DFT results

formula  symmetry  method  result
InLa4O3  No. 194  r²SCAN  unit cell volume (Z = 2) 337.0 Å³
VI3  No. 148  r²SCAN  unit cell volume (hexagonal axes, 24 atoms) 902.6 Å³; volume per atom 37.61 Å³
Be13B6  No. 12  r²SCAN  unit cell volume 291.5 Å³; number of atoms in the cell 38; volume per atom 7.670 Å³
GaSe  No. 12  HSE06+D3  unit cell volume 626.2 Å³; number of atoms in the cell 24; volume per atom 26.09 Å³
MoWN2  No. 26  rSCAN  cell volume (8 atoms) 80.57 Å³
Ca8Cu2Au  Cm  r²SCAN  conventional cell volume 712.1 Å³; number of formula units Z 2
Hf8C4N  No. 166  GGA-PBEsol  cell volume V (hexagonal axes) 572.8 Å³; number of atoms in the cell 39
Rh4TaSc3  No. 229  r²SCAN  cell volume V 261.8 Å³; number of formula units Z 2; volume per atom 16.36 Å³
Zn3PdBa  No. 221  GGA-PBEsol  volume of the conventional unit cell (Z = 1) 114.1 Å³
cubic NbN  -  GGA-PBE  volume of the unit cell (Z = 4) 86.93 Å³; volume per atom 10.87 Å³
Cd2Li  No. 63  r²SCAN  volume of the unit cell (12 atoms) 230.5 Å³
LaCl9  No. 143  r2SCAN+rVV10  cell volume (10 atoms) 299.4 Å³